Computed values

r²SCAN gives silicon-site phosphorus in orthorhombic Ba2Si (dibarium silicide) in Pnma (substitution level 1/8) a lattice constant a of 8.408 Å, a lattice constant b of 5.370 Å, a lattice constant c of 10.13 Å, a mean distance from the doped site to its 9 nearest neighbours of 3.563 Å and a change in volume per atom of -1.342 %.

HISS gives monoclinic Au4SnSiS6 in Cm (remark: doubtful: it relaxed to a cell whose proportions differ from the given one's by over 8%) a theoretical smallest direct gap of 2.812 eV and a hole mass (harmonic mean over directions) of 0.798 m_e.

PBEsol predicts that monoclinic TaNb2CN2 in Cm has a bulk modulus of 328 GPa.

r²SCAN predicts that tetragonal LaCoGeSi2 in I4mm has a resistivity times mean free path along worst axis of 21.0 ×10⁻¹⁶ Ω m².

r²SCAN predicts that LaSnF7 in P21/c has a hydrostatic bulk modulus of 36.8 GPa.

r²SCAN predicts that orthorhombic La6NiZn5 in Immm has a theoretical band gap of 0.0 eV.

r²SCAN gives orthorhombic CuIrSiS4 in Imma a mean electron effective mass of 0.49 electron masses.

SG4 predicts that Ge substituting for Si in FeSi in Pm-3m (1 in 16) has a substitution energy of 1.3 eV.

r²SCAN predicts that orthorhombic Ag3VF8 in C222 has an electrons per atom (filled shells, Ag 4d) of 9.8, a band centre from the valence band top (filled shells, Ag 4d) of -1.66 eV, an electrons per atom (filled shells, V 3d) of 2.7, a band centre from the valence band top (filled shells, V 3d) of -6.01 eV, an electrons per atom (filled shells, F 2p) of 5.6 and a band centre from the valence band top (filled shells, F 2p) of -4.90 eV.

r²SCAN+U predicts that orthorhombic CoF2 (cobalt fluoride) in Pbcn has a formation energy of -2.4 eV per atom. Experiment gives CoF2 (P42/mnm) a formation enthalpy of -692 kJ/mol (single crystal, 298 K).

r²SCAN+rVV10 predicts that La3Bi5O8I4Cl4 in P4mm has a theoretical band gap of 1.8 eV.

r²SCAN predicts that cristobalite-type germania in P41212 has an isochoric specific heat at 298 K of 0.498 J/(g K).

SevenNet-l3i5 (machine-learned potential) gives cubic Ba2UCoS6 in Fm-3m a formation energy of -1.4 eV per atom.

r²SCAN+rVV10 gives Co2Si (101)/YSb (100) a work of separation of 2.37 J/m², a shortest distance across of 2.50 Å and a contact potential of 0.773 eV.

r²SCAN predicts that a TiCu/O-terminated diamond (110) Schottky junction has an interface energy of -4.57 J/m².

PBEsol predicts that Tl2PdF3Br in Amm2 (+6.75% shear strain between [001] and [100]) has a mean electron effective mass of 0.85 electron masses.